First-principles data

orthorhombic BeTa4Si3As4 [Amm2] was studied in r2SCAN meta-GGA, where its net moment per formula unit equals 0.00 μB.
Within r2SCAN meta-GGA, orthorhombic NbHfMg14 [Amm2] is found to have a net moment per formula unit of 0.00 μB.
Within r²SCAN+U+rVV10, NH4Fe(HPO3)2 [P63mc] is found to have a net moment per formula unit of 0.00 μB.
orthorhombic Mo3N4 [Pbcn] was studied in r²SCAN+rVV10, where its net moment per formula unit equals 0.00 μB.
Within r²SCAN+rVV10, Cd4(SH)S3Cl [P21/m] is found to have a net moment per formula unit of 0.00 μB.
Within r2SCAN meta-GGA, monoclinic CuB4S5 [C2/m] is found to have a net moment per formula unit of 0.00 μB.
tetragonal MnCaAsH [P4/nmm] was studied in SCAN+rVV10 (remark: other calculations of this phase find no net moment), where its net moment per formula unit equals 2.31 μB.
hexagonal SnFe3S2 [P63/mmc] was studied in rVV10+SOC (remark: another spin order may be lower), where its net moment per formula unit equals 7.21 μB.